Calculated properties

Q: What does r2SCAN+rVV10 give for Cs2O2 [Immm]?
A: The constant-volume heat capacity (Cv, 50 K) is 41.2 J/(mol K), the constant-volume heat capacity (Cv, 100 K) is 66.8 J/(mol K), the constant-volume heat capacity (Cv, 200 K) is 84.0 J/(mol K), the constant-volume heat capacity (Cv, 298 K) is 90.0 J/(mol K), the constant-volume heat capacity (Cv, 600 K) is 96.4 J/(mol K) and the constant-volume heat capacity (Cv, 1000 K) is 98.4 J/(mol K).

Task: estimate the r²SCAN result for MnAu4Ga [P-1].
Answer: distance to the convex hull 53 meV per atom, atomisation energy per atom 3.47 eV per atom, DOS at the Fermi level 0.30 per eV per atom, γ_bare 4.26 mJ/(mol K²), calculated density 14.85 g/cm³ and formation enthalpy with spin-orbit coupling -0.189 eV per atom

Q: What does r²SCAN give for IrPt [R-3m]?
A: The lowest q = 0 optical phonon frequency ν_opt (minus sign if imaginary) is 110.0 cm-1, the orientation-averaged linear thermal expansion coefficient αL(300 K) is 7.810 10⁻⁶/K, the in-plane (⊥ c) coefficient of linear thermal expansion at 300 K is 7.390 10⁻⁶/K, the linear expansion coefficient α∥c at 300 K is 8.650 10⁻⁶/K, the mean Gruneisen parameter ⟨γ⟩ (300 K) is 2.713 and the constant-pressure heat capacity (Cp) at 300 K is 50.96 J/(mol K).

Task: estimate the r²SCAN result for LaCu3Zn2 [Cmmm].
Answer: distance to the convex hull 0.0 meV per atom, atomisation energy per atom 3.35 eV per atom, DOS at the Fermi level 0.52 per eV per atom, γ_bare 7.32 mJ/(mol K²) and calculated density 7.75 g/cm³